Computed values

PBEsol+DMFT predicts that TiCoNiAl (space group P4222) has an electronic specific heat coefficient Cel/T of 8.444 mJ/(mol K²).

r2SCAN meta-GGA predicts that monoclinic In₃La₂Si₂ (space group C2/m) has a ΔE_hull of 60 meV per atom, a cohesive energy Ec of 4.07 eV per atom, a DOS at the Fermi level of 0.35 per eV per atom, a bare Sommerfeld coefficient of 5.74 mJ/(mol K²) and a density of 6.47 g/cm³.

PBEsol+DMFT gives orthorhombic In₂TiY₂ (space group Immm) (on the lattice of Y2ScIn2) an electronic specific heat coefficient Cel/T of 23.705 mJ/(mol K²).

DFT (PBEsol) predicts that tetragonal Au₂Cu (space group I4/mmm) has a lowest q = 0 optical phonon frequency ν_opt (minus sign if imaginary) of 76.38 1/cm, an average linear CTE at 300 K of 14.23 ×10⁻⁶ K⁻¹, a macroscopic Grüneisen parameter at 300 K of 2.723, an isobaric heat capacity at 300 K of 75.84 J/(mol K) and a standard entropy at 298.15 K of 128.70 J/(mol K).

r2SCAN meta-GGA gives hexagonal B₂Ir₃Na (space group P6/mmm) a ΔE_hull of 14 meV per atom, a cohesive energy Ec of 6.13 eV per atom, a DOS at the Fermi level of 0.36 per eV per atom, a bare Sommerfeld coefficient of 5.10 mJ/(mol K²), a density of 13.22 g/cm³ and an energy of formation including the spin-orbit interaction of -0.305 eV per atom.

PBEsol+DMFT gives trigonal Co₂Ir₃Pt (space group P3m1) an electronic specific heat coefficient Cel/T of 74.04 mJ/(mol K²).

r2SCAN+rVV10 gives Y4SnPSe2 (space group P2/m) a ΔE_hull of 44 meV per atom, a cohesive energy Ec of 5.47 eV per atom, a DOS at the Fermi level of 0.25 per eV per atom, a bare Sommerfeld coefficient of 4.72 mJ/(mol K²), a density of 5.48 g/cm³ and an energy of formation including the spin-orbit interaction of -1.745 eV per atom.

r2SCAN meta-GGA predicts that tetragonal HfLaPt (space group P4/nmm) has a ΔE_hull of 0.0 meV per atom, a cohesive energy Ec of 6.25 eV per atom, a DOS at the Fermi level of 0.75 per eV per atom, a bare Sommerfeld coefficient of 5.31 mJ/(mol K²), a density of 11.16 g/cm³ and an energy of formation including the spin-orbit interaction of -0.934 eV per atom.

r2SCAN meta-GGA gives rhombohedral ordered Cu₄Se₁.₅S₁.₅ (space group R3̄m) a ΔE_hull of 75 meV per atom, a cohesive energy Ec of 3.56 eV per atom, a DOS at the Fermi level of 0.25 per eV per atom, a bare Sommerfeld coefficient of 4.20 mJ/(mol K²) and a density of 5.74 g/cm³.

r2SCAN meta-GGA predicts that hexagonal Ca₃P₂Zn₄ (space group P6̄2m) has a ΔE_hull of 73 meV per atom, a cohesive energy Ec of 2.83 eV per atom, a DOS at the Fermi level of 0.15 per eV per atom, a bare Sommerfeld coefficient of 3.24 mJ/(mol K²) and a density of 4.25 g/cm³.

PET-OMAD-S (machine-learned potential) gives Ba2PCl (space group R-3m) a lowest q = 0 optical phonon frequency ν_opt (minus sign if imaginary) of 71.92 1/cm, an average linear CTE at 300 K of 22.40 ×10⁻⁶ K⁻¹, a macroscopic Grüneisen parameter at 300 K of 1.637, an isobaric heat capacity at 300 K of 100.12 J/(mol K) and a standard entropy at 298.15 K of 174.76 J/(mol K).

r2SCAN, harmonic, at constant volume gives Pd3Sn2P (space group Cmc21) a r2SCAN harmonic phonon heat capacity at 298 K of 142.8 J/(mol K).